1. Al2PAs [#115]: DFT (LDA) unit cell volume 85.56 Å³, number of formula units Z 1
2. Hg2STe [#186]: Stillinger-Weber (force field) unit cell volume 232.1 Å³, number of formula units Z 2, volume per atom 29.01 Å³
3. VTaSi [#129]: DFT-PBEsol unit cell volume (6 atoms) 91.25 Å³
4. Na2Li2OSe [#166]: DFT-PBE unit cell volume (hexagonal axes) 327.7 Å³, number of formula units Z 3
5. TlCuTiF7 [P21]: r2SCAN+U unit cell volume (20 atoms) 280.8 Å³
6. Zn2SiO4 (zinc silicate) [#65]: DFT-PBEsol unit cell volume (14 atoms) 134.8 Å³
7. chalcopyrite CuInS2 [I-42d]: DFT-r2SCAN unit cell volume 339.2 Å³, number of formula units Z 4
8. Pb2ScF7 [#71]: DFT-r2SCAN unit cell volume (Z = 2) 269.8 Å³
9. Pb2ZrTiO6 (PZT 50/50) [#123]: DFT-PBEsol unit cell volume 131.7 Å³, number of atoms in the cell 10
10. Ho5Al4 [#193]: DFT-r2SCAN unit cell volume 440.3 Å³, number of atoms in the cell 18
11. orthorhombic ZnSiN2 [Pna21]: r2SCAN+D3(BJ)-ATM unit cell volume 163.3 Å³, number of atoms in the cell 16, volume per atom 10.21 Å³
12. Rb3BaI5 [#194]: DFT-r2SCAN unit cell volume (Z = 2) 1064 Å³
13. La12Y11ScO24(O2)12 [#8]: DFT-r2SCAN unit cell volume (Z = 2) 2023 Å³
14. Mn4FeRu3Ni4Ga4 [P-43m]: MACE-MPA-0 (machine-learned potential) unit cell volume (Z = 1) 206.9 Å³
15. Li8S3O [Pm-3m]: DFT-r2SCAN unit cell volume 160.4 Å³, number of atoms in the cell 12
16. InGa2B2P5 [#119]: MACE-MPA-0 (machine-learned potential) unit cell volume 352.3 Å³, number of atoms in the cell 20, volume per atom 17.62 Å³
17. La2FeTiO6 [Fm-3m]: MACE-MPA-0 (machine-learned potential) unit cell volume 501.2 Å³, number of formula units Z 4
18. RaTe3 [#113]: PET-MAD-S 1.6 (machine-learned potential) (remark: doubtful: it relaxed to a cell whose proportions differ from the given one's by over 8%) unit cell volume (Z = 2) 310.6 Å³
19. RbFeAl2F9 [Cmmm]: DFT-PBE unit cell volume (Z = 2) 351.0 Å³
20. Sc2AsS [#166]: DFT-r2SCAN unit cell volume (hexagonal axes) 229.6 Å³, number of atoms in the cell 12
21. MgGeTe2 [#123]: DFT-r2SCAN unit cell volume 105.8 Å³, number of atoms in the cell 4
22. BaCu2O2 [#141]: rigid-ion Morse (force field) (remark: doubtful: it relaxed to a cell whose proportions differ from the given one's by over 8%) unit cell volume (Z = 4) 320.9 Å³
23. FrCsAgGaF6 [#216]: r2SCAN+D3(BJ)-ATM unit cell volume (40 atoms) 685.9 Å³
24. InAlS3 [#8]: PBE+D3(BJ) unit cell volume 207.0 Å³, number of formula units Z 2, volume per atom 20.70 Å³
25. Li2InAs [#123]: PET-OMAD-S (machine-learned potential) unit cell volume 68.64 Å³, number of atoms in the cell 4, volume per atom 17.16 Å³
26. Mn3CuN [P4/mmm]: DFT-r2SCAN unit cell volume 60.85 Å³, number of formula units Z 1
27. β-HgS [F-43m]: DFT-HSE06 unit cell volume (8 atoms) 207.6 Å³, volume per atom 25.94 Å³
28. Ti2PdZn [#123]: MACE-MPA-0 (machine-learned potential) unit cell volume (Z = 1) 63.00 Å³
29. CsGaTe2 [#15]: vdW-DF-cx unit cell volume 2476 Å³, number of atoms in the cell 64
30. K3CeU3Te8 [R-3m]: r2SCAN+rVV10 unit cell volume (hexagonal axes) 1741 Å³, number of atoms in the cell 45, volume per atom 38.69 Å³
31. rock-salt lanthanum nitride: MACE-MPA-0 (machine-learned potential) unit cell volume 149.0 Å³, number of formula units Z 4, volume per atom 18.62 Å³
32. Zr4Pd2Bi3Sb3 [Fmm2]: DFT-r2SCAN unit cell volume (Z = 4) 1127 Å³